DFT results

Crystal, Space group, Theory, Result
FeTaTe2, P21/c, r2SCAN+rVV10, number of 5p electrons per tellurium atom in filled states 4.3; Te 5p-band center vs. EF (occupied states) -3.69 eV
C16H15NO3S, P-1, r2SCAN+rVV10, number of 2p electrons per nitrogen atom in filled states 3.3; occupied N 2p band center relative to the valence band maximum -5.83 eV; number of 3p electrons per sulfur atom in filled states 1.5; occupied S 3p band center relative to the valence band maximum -8.12 eV
monoclinic C9H15N9OZn, "Cc, #9", r2SCAN+rVV10, number of 3d electrons per zinc atom in filled states 9.9; occupied Zn 3d band center relative to the valence band maximum -4.66 eV; number of 2p electrons per carbon atom in filled states 2.8; occupied C 2p band center relative to the valence band maximum -4.68 eV; number of 2p electrons per oxygen atom in filled states 4.7; occupied O 2p band center relative to the valence band maximum -2.71 eV
Y6Si2SbSe3, C2/m, r2SCAN+rVV10, number of 4d electrons per yttrium atom in filled states 2.0; Y 4d-band center vs. EF (occupied states) -3.03 eV; number of 3p electrons per silicon atom in filled states 3.3; Si 3p-band center vs. EF (occupied states) -1.72 eV; number of 5s electrons per antimony atom in filled states 1.5; Sb 5s-band center vs. EF (occupied states) -9.73 eV
monoclinic C14H12Br2HgN2O4, "C2/c, #15", r2SCAN+rVV10, number of 2p electrons per carbon atom in filled states 2.6; occupied C 2p band center relative to the valence band maximum -4.90 eV; number of 2p electrons per oxygen atom in filled states 4.4; occupied O 2p band center relative to the valence band maximum -3.46 eV; number of 4p electrons per bromine atom in filled states 5.6; occupied Br 4p band center relative to the valence band maximum -0.81 eV
hexagonal Ca3In3SnBi2, "P-62m, #189", r2SCAN+rVV10, number of 5s electrons per indium atom in filled states 1.5; In 5s-band center vs. EF (occupied states) -5.08 eV; number of 5p electrons per indium atom in filled states 2.1; number of 5s electrons per tin atom in filled states 1.4; Sn 5s-band center vs. EF (occupied states) -7.72 eV; number of 5p electrons per tin atom in filled states 2.9
monoclinic K2NaPuF6, "P21/c, #14", r2SCAN+U, number of 3p electrons per potassium atom in filled states 6.0; occupied K 3p band center relative to the valence band maximum -13.76 eV; number of 6d electrons per plutonium atom in filled states 0.9; occupied Pu 6d band center relative to the valence band maximum -5.57 eV; number of 5f electrons per plutonium atom in filled states 5.2; occupied Pu 5f band center relative to the valence band maximum -0.40 eV
monoclinic ordered Hg0.5Cd0.5Se, "Cm, #8", r2SCAN+rVV10, number of 5d electrons per mercury atom in filled states 10; occupied Hg 5d band center relative to the valence band maximum -6.43 eV; number of 4d electrons per cadmium atom in filled states 10; occupied Cd 4d band center relative to the valence band maximum -8.12 eV; number of 4p electrons per selenium atom in filled states 5.1; occupied Se 4p band center relative to the valence band maximum -2.28 eV
triclinic Ba4YFe3O12, "P-1, #2", r2SCAN+U, number of 2p electrons per oxygen atom in filled states 5.1; occupied O 2p band center relative to the valence band maximum -2.63 eV
orthorhombic La2Pd5Zn3, "Ibam, #72", DFT (r2SCAN), number of 3d electrons per zinc atom in filled states 10; Zn 3d-band center vs. EF (occupied states) -7.41 eV
tetragonal Rb2KOsO4, "I4/mmm, #139", DFT (r2SCAN), number of 4p electrons per rubidium atom in filled states 6.0; occupied Rb 4p band center relative to the valence band maximum -11.02 eV; number of 3p electrons per potassium atom in filled states 5.9; occupied K 3p band center relative to the valence band maximum -14.18 eV; number of 5d electrons per osmium atom in filled states 5.4; occupied Os 5d band center relative to the valence band maximum -4.70 eV
tetragonal Sc5GaGe2, "I4/mcm, #140", DFT (r2SCAN), number of 3d electrons per scandium atom in filled states 1.8; Sc 3d-band center vs. EF (occupied states) -1.58 eV; number of 4s electrons per gallium atom in filled states 1.3; Ga 4s-band center vs. EF (occupied states) -6.33 eV; number of 4p electrons per gallium atom in filled states 3.0; Ga 4p-band center vs. EF (occupied states) -1.66 eV
Sc2CoNi, Amm2, DFT (r2SCAN), number of 3d electrons per scandium atom in filled states 1.9; Sc 3d-band center vs. EF (occupied states) -1.94 eV; number of 3d electrons per cobalt atom in filled states 7.9; Co 3d-band center vs. EF (occupied states) -2.04 eV; number of 3d electrons per nickel atom in filled states 8.9; Ni 3d-band center vs. EF (occupied states) -2.16 eV
monoclinic Sr3In2(PO4)4, "P21/c, #14", DFT (r2SCAN), number of 2p electrons per oxygen atom in filled states 5.0; occupied O 2p band center relative to the valence band maximum -2.41 eV
trigonal PdIr2F9, "P321, #150", DFT (r2SCAN), number of 4d electrons per palladium atom in filled states 8.3; Pd 4d-band center vs. EF (occupied states) -2.14 eV; number of 5d electrons per iridium atom in filled states 6.7; Ir 5d-band center vs. EF (occupied states) -2.80 eV; number of 2p electrons per fluorine atom in filled states 5.5; F 2p-band center vs. EF (occupied states) -5.28 eV
LaPd7P2, I4/mmm, DFT (r2SCAN), number of 3p electrons per phosphorus atom in filled states 3.5; P 3p-band center vs. EF (occupied states) -5.25 eV
Cs2AgAuCl6, I4/mmm, r2SCAN+rVV10, number of 5p electrons per cesium atom in filled states 6.0; occupied Cs 5p band center relative to the valence band maximum -7.12 eV; number of 4d electrons per silver atom in filled states 9.7; occupied Ag 4d band center relative to the valence band maximum -3.04 eV; number of 5d electrons per gold atom in filled states 9.1; occupied Au 5d band center relative to the valence band maximum -4.17 eV
BaZn2SnCl8, P-3, r2SCAN+rVV10, number of 5p electrons per tin atom in filled states 1.3; number of 3p electrons per chlorine atom in filled states 5.6; occupied Cl 3p band center relative to the valence band maximum -2.67 eV
monoclinic CrVO4, "P21, #4", r2SCAN+U, number of 3d electrons per chromium atom in filled states 4.0; occupied Cr 3d band center relative to the valence band maximum -2.74 eV; number of 3d electrons per vanadium atom in filled states 2.8; occupied V 3d band center relative to the valence band maximum -4.84 eV; number of 2p electrons per oxygen atom in filled states 4.8; occupied O 2p band center relative to the valence band maximum -3.99 eV
orthorhombic Mg2GeO4, "Fddd, #70", DFT (r2SCAN), number of 4s electrons per germanium atom in filled states 0.5; occupied Ge 4s band center relative to the valence band maximum -6.36 eV; number of 4p electrons per germanium atom in filled states 1.0; occupied Ge 4p band center relative to the valence band maximum -3.67 eV; number of 2p electrons per oxygen atom in filled states 5.2; occupied O 2p band center relative to the valence band maximum -2.04 eV
orthorhombic RbCeAgS3, "Cmcm, #63", r2SCAN+rVV10, number of 4p electrons per rubidium atom in filled states 6.0; occupied Rb 4p band center relative to the valence band maximum -10.11 eV; number of 4d electrons per silver atom in filled states 9.8; occupied Ag 4d band center relative to the valence band maximum -3.54 eV; number of 5d electrons per cerium atom in filled states 2.2; number of 4f electrons per cerium atom in filled states 1.0
tetragonal NiPdZnAl, "P4mm, #99", DFT (r2SCAN), number of 3p electrons per aluminum atom in filled states 2.5; Al 3p-band center vs. EF (occupied states) -4.38 eV
hexagonal LaNiPd, "P-6m2, #187", DFT (r2SCAN), number of 4d electrons per palladium atom in filled states 9.3; Pd 4d-band center vs. EF (occupied states) -3.54 eV
cubic Rb2BiPaO6, "Fm-3m, #225", DFT (r2SCAN), number of 6d electrons per protactinium atom in filled states 1.7; occupied Pa 6d band center relative to the valence band maximum -2.49 eV; number of 5f electrons per protactinium atom in filled states 1.5; occupied Pa 5f band center relative to the valence band maximum -1.47 eV; number of 2p electrons per oxygen atom in filled states 4.8; occupied O 2p band center relative to the valence band maximum -1.48 eV